1. Pa1 Pu1 S4 (#123): DFT-r2SCAN magnetic moment 0.8 Bohr magnetons per atom
2. S3 Tl2 Zr1 (#11): r2SCAN+rVV10 energy above the convex hull 0.0 meV/atom, crystal binding energy relative to isolated atoms 4.50 eV/atom, density 6.53 g cm⁻³, ΔE_f with SOC -1.131 eV/atom